First-principles data

Heusler LuPd₂Pb; r2SCAN; unit cell volume (16 atoms): 309.3 Å³; volume per atom: 19.33 Å³
Al7P4As3 (R3m); GFN1-xTB (tight binding); unit cell volume (hexagonal axes, Z = 3): 901.0 Å³; volume per atom: 21.45 Å³
trigonal BaLaAg₂Sb₂ (No. 164); PET-MAD-S 1.6 (machine-learned potential); unit cell volume (6 atoms): 176.9 Å³
triclinic Bi₅SbO₈S (No. 1); r2SCAN; unit cell volume (15 atoms): 285.1 Å³
triclinic BaGe₂O₄ (No. 2); r2SCAN; unit cell volume: 469.0 Å³; number of atoms in the cell: 28
hexagonal La₂AuN (No. 194); r2SCAN; unit cell volume: 187.4 Å³; number of formula units Z: 2
MgSnF6 (R-3); vdW-DF; unit cell volume (hexagonal axes, Z = 3): 318.6 Å³
rhombohedral Mg₂AsBr (No. 160); PBE+D3(BJ); unit cell volume (hexagonal axes): 335.0 Å³; number of atoms in the cell: 12